DFT results

C<sub>6</sub>H<sub>15</sub>Cl<sub>3</sub>CuN<sub>2</sub>O (space group Pna2<sub>1</sub>), at 1.5 gigapascals by HLE17 -> maximum site-projected spin moment 0.501 μ_B